* trigonal PtAu₂ in No. 164: r2SCAN unit cell volume (Z = 1) 50.13 Å³, volume per atom 16.71 Å³
* rhombohedral Mn₂Sb₃ in No. 167: PET-OMat-S (machine-learned potential) unit cell volume (hexagonal axes) 629.6 Å³, number of formula units Z 6, volume per atom 20.99 Å³